Computed values

* KHg(CN)₂I (Cmcm): r2SCAN+rVV10 first moment of the normalized potassium partial phonon density of states 96 1/cm, first moment of the normalized mercury partial phonon density of states 68 1/cm, first moment of the normalized carbon partial phonon density of states 666 1/cm, first moment of the normalized nitrogen partial phonon density of states 502 1/cm, first moment of the normalized iodine partial phonon density of states 62 1/cm
* MnGa₂TeO₈ (Cmmm): r2SCAN+U first moment of the normalized manganese partial phonon density of states 343 1/cm, first moment of the normalized gallium partial phonon density of states 228 1/cm, first moment of the normalized tellurium partial phonon density of states 261 1/cm, first moment of the normalized oxygen partial phonon density of states 492 1/cm
* BiAuO₃ (Pbcm): r2SCAN first moment of the normalized bismuth partial phonon density of states 94 1/cm, first moment of the normalized gold partial phonon density of states 152 1/cm, first moment of the normalized oxygen partial phonon density of states 402 1/cm
* Na2LuMoO4(PO4) (Ibca): r2SCAN first moment of the normalized sodium partial phonon density of states 144 1/cm, first moment of the normalized lutetium partial phonon density of states 138 1/cm, first moment of the normalized molybdenum partial phonon density of states 288 1/cm, first moment of the normalized phosphorus partial phonon density of states 653 1/cm, first moment of the normalized oxygen partial phonon density of states 468 1/cm